Simulation summary

r2SCAN meta-GGA gives Hf4Si2CN in P-3m1 a conventional cell volume (8 atoms) of 120.8 Å³.

DFT (PBEsol) predicts that La2PdTe in R-3m has a conventional cell volume (hexagonal axes, Z = 3) of 359.4 Å³.

r2SCAN+rVV10 gives BaInAs (barium indium arsenide) in Pnma a conventional cell volume (Z = 4) of 379.8 Å³.

r2SCAN meta-GGA gives InGa2Ge3 (indium gallium germanide) in Cm a conventional cell volume (Z = 24) of 3288 Å³.